With r2SCAN, we obtain for Zr2MnAl3 (space group R-3m) an avg. Bader charge (Zr) of 1.06 e, an avg. Bader charge (Mn) of -0.96 e and an avg. Bader charge (Al) of -0.38 e.
With r²SCAN with HSE06 band edges, we obtain for O vacancy in La2SiO5 (space group C2/c) (site 8f at 0.02 0.09 0.89) (remark: further charges may be stable) a number of unpaired electrons (q = +2) of 0.00, a number of unpaired electrons (q = +1) of 1, a number of unpaired electrons (q = 0) of 0.00, a number of unpaired electrons (q = -1) of 1 and a number of unpaired electrons (q = -2) of 0.00.
With r2SCAN, we obtain for the (001) surface of MnPt2Cu (space group P4/mmm) (ending in 2 Pt over MnCu) a work function Φ of 5.50 eV.
With HSEsol, we obtain for AlB2-type MgB2 (space group P6/mmm) a C33 of 286 GPa, a C44 of 79.9 GPa and a C66 of 190 GPa.
With r²SCAN+D3(BJ)+SOC, we obtain for Mo3TaTi2 (space group P3m1) a density of electronic states g(E) within roughly 0.2 eV on either side of the Fermi level of 1.035 states/eV per atom.
Calculations on Zr2HfS2Se4 (space group P3m1) ((0001)-plane biaxial strain: -1.5%) with PET-OMAD-S+D3(BJ) (machine-learned potential) yield a wavenumber of the lowest-lying optical phonon at the Brillouin zone centre (negative if imaginary) of 31.54 cm^-1.
Calculations on Al2CoHf (space group Cmcm) with r2SCAN yield a modulus of rigidity of 83 GPa and a Young's modulus of 210 GPa.
With r2SCAN, we obtain for MoP4 (space group C2/c) a second-order elastic constant C11 of 321 GPa, a second-order elastic constant C12 of 110 GPa, a second-order elastic constant C13 of 47.2 GPa, a second-order elastic constant C22 of 301 GPa, a second-order elastic constant C23 of 38.9 GPa and a second-order elastic constant C33 of 294 GPa.
With r2SCAN, we obtain for Ti4P3 on an AlN(10-10) substrate an interface energy per unit area of 1.96 J m-2.
Calculations on Ga2Rh4NiSc (space group P4/mmm) with r2SCAN yield an asymmetry parameter η of the Rh EFG tensor of 0.34.
With r²SCAN+SOC, we obtain for the (10-10) facet of ThNa2F6 (space group P321) (d_slab = 5.2 Å) an E_vac − E_CBM of 0.92 eV.
With r2SCAN, we obtain for Cu2Ba2AsP (space group P-6m2) a ρ × λ (worst axis) of 239 ×10⁻¹⁶ Ω m².
With r²SCAN+D3(BJ), we obtain for Sn3TiSSe7 (space group Pm) (-2.4% (001) biaxial strain, out-of-plane dimension fixed) a density of electronic states g(E) within roughly 0.4 eV on either side of the Fermi level of 0.247 states/eV per atom, an E_strained − E_unstrained of 13.31 meV/atom and an average in-plane stress (tensile positive) of -3.671 GPa.
Calculations on Bi2Sb2C3H6Te5Cl2 (space group P-1) with HSE06 with spin-orbit coupling yield a valley splitting Δv of the valence band edge at the HSE06 level of 0.000 meV, a relative weight of the Rashba component in the HSE06 conduction-band-edge spin texture of 0.00 % and a HSE06 Rashba fraction of the VBM spin texture of 0.00 %.
Calculations on In2(HPO3)3 (space group P63/m) with r2SCAN yield a max. phonon frequency of 2515 cm^-1, a phonon band centre of 639 cm^-1, a Debye temperature ΘD based on the mean phonon frequency ⟨ω⟩ of 1225 K, a widest gap in the phonon density of states of 1244 cm^-1, a zero-point vibrational energy of 118.8 meV/atom and a specific heat at constant volume at 298 K of 0.532 J g⁻¹ K⁻¹.
With r²SCAN+rVV10, we obtain for (O2)SnF5 (space group C2) a magnetization M of 0.12 μB per atom.